Simulation summary

Task: estimate the r2SCAN meta-GGA result for Pd4Au3Zn2 in C2/m.
Answer: conventional cell volume 278.5 Å³ and number of atoms in the cell 18

Task: estimate the r2SCAN meta-GGA result for LiGdCu8Mg2Si4Te4Se12 in Pm.
Answer: conventional cell volume (32 atoms) 742.7 Å³ and volume per atom 23.21 Å³

Task: estimate the DFT (PBE) result for V6AlSb in Pm-3.
Answer: conventional cell volume (Z = 1) 116.0 Å³

Q: What does CAM-B3LYP+SOC give for Al4PAsSb2 in R3m?
A: The conventional cell volume (hexagonal axes) is 607.4 Å³ and the number of formula units Z is 3.

Task: estimate the r2SCAN meta-GGA result for MgGeP2 in I-42d.
Answer: conventional cell volume (Z = 4) 352.8 Å³

Q: What does r2SCAN meta-GGA give for Ba2Mg(PO4)2 in P2_1/c?
A: The conventional cell volume (Z = 4) is 761.8 Å³.

Task: estimate the r2SCAN meta-GGA result for V9Cr3B8 in P2/m.
Answer: conventional cell volume 190.2 Å³ and number of formula units Z 1

Q: What does r2SCAN meta-GGA give for SrCaZr2O6 in P4/mmm?
A: The conventional cell volume is 140.8 Å³, the number of formula units Z is 1 and the volume per atom is 14.08 Å³.

Q: What does r2SCAN+rVV10 give for H2SeO3 in P-1?
A: The conventional cell volume (Z = 2) is 136.6 Å³ and the volume per atom is 11.38 Å³.

Task: estimate the rigid-ion Morse (force field) result for SrAl2ZrO6 in R32.
Answer: conventional cell volume (hexagonal axes, 30 atoms) 311.9 Å³

Q: What does HSE06 hybrid DFT give for AlV3O9 in C2/c?
A: The conventional cell volume (Z = 4) is 762.8 Å³ and the volume per atom is 14.67 Å³.

Task: estimate the r2SCAN meta-GGA result for LaSc3Se6 in P2_1/m.
Answer: conventional cell volume 485.2 Å³, number of formula units Z 2 and volume per atom 24.26 Å³

Task: estimate the r2SCAN meta-GGA result for ordered Ba0.5Sr0.5Te in R3m.
Answer: conventional cell volume (hexagonal axes) 490.9 Å³, number of atoms in the cell 12 and volume per atom 40.91 Å³

Task: estimate the RPBE result for alpha-aluminum oxide.
Answer: conventional cell volume (hexagonal axes, Z = 6) 266.1 Å³

Task: estimate the DFT (PBEsol) result for Ti6P2O in C2/m.
Answer: conventional cell volume 242.0 Å³, number of formula units Z 2 and volume per atom 13.44 Å³

Q: What does r2SCAN+rVV10 give for Cs2LiPaSe4 in P2/m?
A: The conventional cell volume (Z = 1) is 250.5 Å³ and the volume per atom is 31.31 Å³.